DFT results

| Compound | Symmetry | Method | Result |
|---|---|---|---|
| In5S5Br | Pmn21 | r2SCAN+rVV10 | unit cell volume (Z = 2) 532.8 Å³ |
| Zr4Cr4Si7 | I4/mmm | r²SCAN | unit cell volume 918.0 Å³; number of atoms in the cell 60 |